Simulation summary

When UO2(SeO4) [P21/c] is calculated with r²SCAN, the C11 is 85.8 GPa, the C12 is 2.2 GPa, the C13 is 6.6 GPa, the C22 is 22.2 GPa, the C23 is 12.0 GPa and the C33 is 67.7 GPa. We ran r²SCAN on HfAu2Zn [Fm-3m, #225] and found that its NN Au–Zn separation is 2.83 Å and its NN Hf–Au separation is 2.83 Å. When HfP2 [I4/mcm] is calculated with r²SCAN, the Fermi-level DOS projected onto Hf 5d orbitals (per eV per Hf atom) is 0.21 and the Fermi-level DOS projected onto P 3p orbitals (per eV per P atom) is 0.081. When I4/mmm CaO2(001) on Fm-3m PbS(100) is calculated with r²SCAN+rVV10, the work of separation is 0.42 J/m², the minimum interfacial distance is 2.94 Å and the interface dipole is -0.19 eV.